Mo2CaO5 [P21/m, No. 11] | r2SCAN | unit cell volume (16 atoms): 207.0 Å³ | volume per atom: 12.94 Å³
In2NP [P-3m1, No. 164] | LDA | volume of the unit cell (4 atoms): 64.95 Å³
WHfO5 [Pm, No. 6] | PBEsol | unit cell volume (Z = 2): 178.9 Å³
NbC (columbium carbide) [P-6m2, No. 187] | optB88-vdW | unit cell volume: 23.60 Å³ | number of atoms in the cell: 2 | volume per atom: 11.80 Å³
SnAu2Br6 [Fddd, No. 70] | r²SCAN+rVV10 | unit-cell volume: 2267 Å³ | number of formula units Z: 8
Mo3S4 [R-3] | PET-MAD-S 1.6 (machine-learned potential) | unit-cell volume (hexagonal axes, Z = 6): 817.5 Å³
SrPd2Ga [Pmmn] | PBEsol | cell volume (Z = 2): 170.8 Å³
GaInLi2O4 [P-3m1, No. 164] | PBE+D3 | unit cell volume: 99.58 Å³ | number of atoms in the cell: 8